Simulation summary

[DFT (r2SCAN)] CaAuSn in No. 44: energy above hull = 7 meV/atom, cohesive energy = 3.72 eV/atom, states at Fermi level = 0.33 per eV per atom, unenhanced Sommerfeld coefficient = 2.34 mJ/(mol K²), density = 8.20 g/cm³, formation energy with spin-orbit coupling = -0.806 eV/atom
[DFT (r2SCAN)] WFe14Ge in No. 65: energy above hull = 62 meV/atom, cohesive energy = 4.79 eV/atom, states at Fermi level = 0.59 per eV per atom, unenhanced Sommerfeld coefficient = 22.2 mJ/(mol K²), density = 8.95 g/cm³, formation energy with spin-orbit coupling = 0.030 eV/atom